First-principles data

| Compound | Space group | Method | RPA underestimation of the cohesive energy [eV/atom] |
|---|---|---|---|
| TeSe2 | C2, monoclinic | derived from diffusion Monte Carlo on cohesion (with LDA's fixed nodes) and from the RPA on formation and cohesion (on r2SCAN's orbitals) | 0.09 |